First-principles data

Task: estimate the HSE06 with spin–orbit coupling result for n-type carriers in magnesium mercury telluride (MgHgTe$_2$) [P$\bar{4}$m2, #115].
Answer: maximum PF/τ at 300 K 2.4 ×10¹⁰ W/(m K² s), maximum PF/τ at 600 K 8.6 ×10¹⁰ W/(m K² s) and maximum PF/τ at 900 K 18 ×10¹⁰ W/(m K² s)

Q: What does HSE06 with spin–orbit coupling give for holes in AgAuIn2O4 [P-6m2]?
A: The maximum PF/τ at 300 K is 40 ×10¹⁰ W/(m K² s), the maximum PF/τ at 600 K is 64 ×10¹⁰ W/(m K² s) and the maximum PF/τ at 900 K is 78 ×10¹⁰ W/(m K² s).

Q: What does r²SCAN with spin–orbit coupling give for holes in orthorhombic AgTaO3 [Cmcm]?
A: The maximum PF/τ at 300 K is 19 ×10¹⁰ W/(m K² s), the maximum PF/τ at 600 K is 27 ×10¹⁰ W/(m K² s) and the maximum PF/τ at 900 K is 26 ×10¹⁰ W/(m K² s).

Task: estimate the HSE06 with spin–orbit coupling result for n-type carriers in Ag$_5$PTe$_2$S$_4$ [Amm2, #38].
Answer: maximum PF/τ at 300 K 42 ×10¹⁰ W/(m K² s), maximum PF/τ at 600 K 61 ×10¹⁰ W/(m K² s) and maximum PF/τ at 900 K 51 ×10¹⁰ W/(m K² s)

Task: estimate the r²SCAN with spin–orbit coupling result for holes in scandium indium telluride (ScInTe$_3$) [Cmc2$_1$, #36] (remark: The undoped crystal's own electrons and holes change the coefficient by 10 μV/K or more up to 10¹⁸ per cm³ at 600 K and up to 10¹⁹ at 900 K, and the second set's often at heavier doping and lower temperature too. Those values hang on the gap, and on giving electrons and holes the same relaxation time. r2SCAN usually makes a gap too narrow. HSE06 gives these bands a gap of 0.86 eV).
Answer: peak τ-scaled power factor σS²/τ at 300 K under the constraint abs(S) ≥ 100 μV K⁻¹ 2.4 ×10¹⁰ W/(m K² s)

Q: What does HSE06 with spin–orbit coupling give for holes in lanthanum chromium oxide (La$_2$CrO$_6$) [C2/c, #15]?
A: The maximum PF/τ at 300 K is 23 ×10¹⁰ W/(m K² s), the maximum PF/τ at 600 K is 25 ×10¹⁰ W/(m K² s) and the maximum PF/τ at 900 K is 23 ×10¹⁰ W/(m K² s).

Task: estimate the r²SCAN with spin–orbit coupling result for n-type carriers in keutschite (AgCu$_2$AsS$_4$) (remark: The undoped crystal's own electrons and holes change the coefficient by 10 μV/K or more up to 10¹⁸ per cm³ at 600 K and up to 10¹⁹ at 900 K, and the second set's often at heavier doping and lower temperature too. Those values hang on the gap, and on giving electrons and holes the same relaxation time. r2SCAN usually makes a gap too narrow. HSE06 gives these bands a gap of 1.21 eV).
Answer: maximum PF/τ at 300 K 6.0 ×10¹⁰ W/(m K² s), maximum PF/τ at 600 K 17 ×10¹⁰ W/(m K² s) and maximum PF/τ at 900 K 28 ×10¹⁰ W/(m K² s)

Q: What does HSE06 with spin–orbit coupling give for holes in Ga2AlN3 [Imm2]?
A: The maximum PF/τ at 300 K is 26 ×10¹⁰ W/(m K² s), the maximum PF/τ at 600 K is 69 ×10¹⁰ W/(m K² s) and the maximum PF/τ at 900 K is 110 ×10¹⁰ W/(m K² s).

Task: estimate the r²SCAN with spin–orbit coupling result for electrons in Bi2B8O15 [P-1] (remark: The electrons are so heavy that they may hop rather than move in bands, which the calculation assumes).
Answer: maximum PF/τ at 300 K 1.8 ×10¹⁰ W/(m K² s), maximum PF/τ at 600 K 2.7 ×10¹⁰ W/(m K² s) and maximum PF/τ at 900 K 3.2 ×10¹⁰ W/(m K² s)

Q: What does r²SCAN with spin–orbit coupling give for electrons in Cd2Os(CN)6 [P-31m]?
A: The maximum PF/τ at 300 K is 12 ×10¹⁰ W/(m K² s), the maximum PF/τ at 600 K is 27 ×10¹⁰ W/(m K² s) and the maximum PF/τ at 900 K is 39 ×10¹⁰ W/(m K² s).

Task: estimate the r²SCAN with spin–orbit coupling result for n-type carriers in rubidium perrhenate [I4$_1$/a, #88].
Answer: maximum PF/τ at 300 K 5.7 ×10¹⁰ W/(m K² s), maximum PF/τ at 600 K 10 ×10¹⁰ W/(m K² s) and maximum PF/τ at 900 K 11 ×10¹⁰ W/(m K² s)

Task: estimate the HSE06 with spin–orbit coupling result for holes in low-temperature germanium disulphide [Fdd2, #43] (remark: The holes are so heavy that they may hop rather than move in bands, which the calculation assumes).
Answer: maximum PF/τ at 300 K 10 ×10¹⁰ W/(m K² s), maximum PF/τ at 600 K 13 ×10¹⁰ W/(m K² s) and maximum PF/τ at 900 K 14 ×10¹⁰ W/(m K² s)

Q: What does r²SCAN with spin–orbit coupling give for n-type carriers in Zn$_2$SeS [P3m1, #156]?
A: The maximum PF/τ at 300 K is 1.7 ×10¹⁰ W/(m K² s), the maximum PF/τ at 600 K is 4.6 ×10¹⁰ W/(m K² s) and the maximum PF/τ at 900 K is 8.1 ×10¹⁰ W/(m K² s).

Q: What does HSE06 with spin–orbit coupling give for n-type carriers in trigermanium tetranitride [P31c, #159]?
A: The maximum PF/τ at 300 K is 2.1 ×10¹⁰ W/(m K² s), the maximum PF/τ at 600 K is 5.9 ×10¹⁰ W/(m K² s) and the maximum PF/τ at 900 K is 11 ×10¹⁰ W/(m K² s).

Task: estimate the HSE06 with spin–orbit coupling result for n-type carriers in MgZnSi$_2$P$_4$ [I$\bar{4}$, #82].
Answer: peak τ-scaled power factor σS²/τ at 300 K under the constraint abs(S) ≥ 100 μV K⁻¹ 2.5 ×10¹⁰ W/(m K² s), peak τ-scaled power factor σS²/τ at 600 K under the constraint abs(S) ≥ 100 μV K⁻¹ 23 ×10¹⁰ W/(m K² s) and peak τ-scaled power factor σS²/τ at 900 K under the constraint abs(S) ≥ 100 μV K⁻¹ 48 ×10¹⁰ W/(m K² s)

Task: estimate the HSE06 with spin–orbit coupling result for n-type carriers in Si$_2$Se [Cmcm, #63].
Answer: peak τ-scaled power factor σS²/τ at 600 K under the constraint abs(S) ≥ 100 μV K⁻¹ 15 ×10¹⁰ W/(m K² s) and peak τ-scaled power factor σS²/τ at 900 K under the constraint abs(S) ≥ 100 μV K⁻¹ 24 ×10¹⁰ W/(m K² s)

Task: estimate the HSE06 with spin–orbit coupling result for n-type carriers in barium thorium bromide (BaThBr$_6$) [Pmma, #51].
Answer: maximum PF/τ at 300 K 2.6 ×10¹⁰ W/(m K² s), maximum PF/τ at 600 K 3.1 ×10¹⁰ W/(m K² s) and maximum PF/τ at 900 K 3.0 ×10¹⁰ W/(m K² s)

Q: What does r²SCAN with spin–orbit coupling give for n-type carriers in silver bismuth oxide (AgBiO$_2$) [P2$_1$/m, #11]?
A: The maximum PF/τ at 300 K is 3.9 ×10¹⁰ W/(m K² s), the maximum PF/τ at 600 K is 14 ×10¹⁰ W/(m K² s) and the maximum PF/τ at 900 K is 26 ×10¹⁰ W/(m K² s).

Task: estimate the r²SCAN with spin–orbit coupling result for n-type carriers in α-trilithium nitride.
Answer: maximum PF/τ at 300 K 10 ×10¹⁰ W/(m K² s), maximum PF/τ at 600 K 31 ×10¹⁰ W/(m K² s) and maximum PF/τ at 900 K 56 ×10¹⁰ W/(m K² s)

Q: What does r²SCAN with spin–orbit coupling give for holes in PdPS [Pbcn] (remark: The undoped crystal's own electrons and holes change the coefficient by 10 μV/K or more up to 10¹⁹ per cm³ at 900 K, and the second set's often at heavier doping and lower temperature too. Those values, of which some even have their sign reversed, hang on the gap, and on giving electrons and holes the same relaxation time. r2SCAN usually makes a gap too narrow. HSE06 gives these bands a gap of 1.80 eV)?
A: The maximum PF/τ at 300 K is 22 ×10¹⁰ W/(m K² s) and the maximum PF/τ at 600 K is 33 ×10¹⁰ W/(m K² s).

Q: What does r²SCAN with spin–orbit coupling give for electrons in BaSF [C2/m]?
A: The maximum PF/τ at 300 K is 12 ×10¹⁰ W/(m K² s), the maximum PF/τ at 600 K is 20 ×10¹⁰ W/(m K² s) and the maximum PF/τ at 900 K is 20 ×10¹⁰ W/(m K² s).

Task: estimate the HSE06 with spin–orbit coupling result for holes in SrAl$_2$(P$_2$O$_7$)$_2$ [P$\bar{1}$, #2] (remark: The holes are so heavy that they may hop rather than move in bands, which the calculation assumes).
Answer: maximum PF/τ at 300 K 8.3 ×10¹⁰ W/(m K² s), maximum PF/τ at 600 K 13 ×10¹⁰ W/(m K² s) and maximum PF/τ at 900 K 13 ×10¹⁰ W/(m K² s)

Task: estimate the HSE06 with spin–orbit coupling result for holes in yttrium carbide (Y$_4$C$_7$) [P2$_1$/c, #14].
Answer: maximum PF/τ at 300 K 6.9 ×10¹⁰ W/(m K² s)

Task: estimate the r²SCAN with spin–orbit coupling result for n-type carriers in BaS$_3$O$_9$ [P2$_1$, #4] (remark: The electrons are so heavy that they may hop rather than move in bands, which the calculation assumes).
Answer: maximum PF/τ at 300 K 3.4 ×10¹⁰ W/(m K² s), maximum PF/τ at 600 K 2.6 ×10¹⁰ W/(m K² s) and maximum PF/τ at 900 K 2.0 ×10¹⁰ W/(m K² s)

Q: What does HSE06 with spin–orbit coupling give for n-type carriers in strontium molybdenum oxide (Sr$_3$MoO$_6$) [C2/m, #12]?
A: The peak τ-scaled power factor σS²/τ at 300 K under the constraint abs(S) ≥ 100 μV K⁻¹ is 14 ×10¹⁰ W/(m K² s).

Q: What does r²SCAN with spin–orbit coupling give for n-type carriers in tritin tetraoxide [P4$_2$/mbc, #135]?
A: The peak τ-scaled power factor σS²/τ at 300 K under the constraint abs(S) ≥ 100 μV K⁻¹ is 2.3 ×10¹⁰ W/(m K² s), the peak τ-scaled power factor σS²/τ at 600 K under the constraint abs(S) ≥ 100 μV K⁻¹ is 6.3 ×10¹⁰ W/(m K² s) and the peak τ-scaled power factor σS²/τ at 900 K under the constraint abs(S) ≥ 100 μV K⁻¹ is 21 ×10¹⁰ W/(m K² s).

Task: estimate the r²SCAN with spin–orbit coupling result for holes in La2HfN2S2 [I4/mmm] (remark: The undoped crystal's own electrons and holes change the coefficient by 10 μV/K or more up to 10¹⁸ per cm³ at 900 K, and the second set's often at heavier doping and lower temperature too. Those values hang on the gap, and on giving electrons and holes the same relaxation time. r2SCAN usually makes a gap too narrow. HSE06 gives these bands a gap of 1.62 eV).
Answer: maximum PF/τ at 300 K 5.8 ×10¹⁰ W/(m K² s), maximum PF/τ at 600 K 13 ×10¹⁰ W/(m K² s) and maximum PF/τ at 900 K 24 ×10¹⁰ W/(m K² s)

Task: estimate the HSE06 with spin–orbit coupling result for n-type carriers in Li(NH$_3$)I [Cmc2$_1$, #36].
Answer: maximum PF/τ at 300 K 2.5 ×10¹⁰ W/(m K² s), maximum PF/τ at 600 K 7.0 ×10¹⁰ W/(m K² s) and maximum PF/τ at 900 K 12 ×10¹⁰ W/(m K² s)

Task: estimate the HSE06 with spin–orbit coupling result for holes in diruthenium trisilicide [Pbcn, #60].
Answer: maximum PF/τ at 300 K 2.5 ×10¹⁰ W/(m K² s), maximum PF/τ at 600 K 6.7 ×10¹⁰ W/(m K² s) and maximum PF/τ at 900 K 11 ×10¹⁰ W/(m K² s)

Task: estimate the HSE06 with spin–orbit coupling result for n-type carriers in barium tantalum oxide (Ba$_2$Ta$_2$O$_7$) [Imma, #74].
Answer: peak τ-scaled power factor σS²/τ at 300 K under the constraint abs(S) ≥ 100 μV K⁻¹ 3.4 ×10¹⁰ W/(m K² s) and peak τ-scaled power factor σS²/τ at 600 K under the constraint abs(S) ≥ 100 μV K⁻¹ 13 ×10¹⁰ W/(m K² s)

Q: What does HSE06 with spin–orbit coupling give for holes in Ba3Sc2S6 [I4/mmm]?
A: The maximum PF/τ at 300 K is 4.8 ×10¹⁰ W/(m K² s), the maximum PF/τ at 600 K is 11 ×10¹⁰ W/(m K² s) and the maximum PF/τ at 900 K is 20 ×10¹⁰ W/(m K² s).

Q: What does HSE06 with spin–orbit coupling give for n-type carriers in cadmium dihydroxide [Cm, #8]?
A: The maximum PF/τ at 300 K is 2.4 ×10¹⁰ W/(m K² s), the maximum PF/τ at 600 K is 6.8 ×10¹⁰ W/(m K² s) and the maximum PF/τ at 900 K is 12 ×10¹⁰ W/(m K² s).